Calculated properties

1. Ba3Nb2Mo2O12 (I-42d): DFT-PBEsol net moment per formula unit 0.00 μB
2. triclinic Tl$_2$HgUBr$_6$ (P1): r2SCAN+U magnetic moment 2.0 μB/formula unit
3. orthorhombic FeB (Cmcm): DFT (r2SCAN) net magnetic moment 1.93 μB per formula unit
4. NaLi7Mg4Cd4Bi8 (Cm): r2SCAN+rVV10 magnetic moment 0.00 μB per formula unit
5. Ra3TiTa4O15 (Pc): DFT (r2SCAN) magnetic moment 0.00 μB/formula unit
6. cubic TeO$_3$ (Im$\bar{3}$): hybrid DFT (HSE06) net moment 0.00 μB/formula unit
7. cubic TiMo (Pm$\bar{3}$m): DFT (r2SCAN) net magnetic moment 0.00 μB per formula unit
8. monoclinic Ag$_3$Pb$_2$Cl$_7$ (Cm): r2SCAN+rVV10 total magnetic moment per formula unit 0.00 μ_B